Simulation summary

DFT (r2SCAN) run on Al3Pt5 in Pbam, Pt 4f level, reference: platinum, in space group 225 finished: BE relative to E_F = 72.15 eV, core-level shift = 1.08 eV, initial-state CLS = 0.44 eV, screening contribution to the core-level shift = 0.63 eV
r2SCAN+rVV10 run on Cu2CdGeTe2Se2 in Fmm2, at 300 K finished: cubic force at classical thermal amplitudes (% of harmonic) = 22, four-phonon percentage of the total scattering rate of heat-carrying phonons = 17, percentage of lattice thermal conductivity from wave-like tunnelling = 2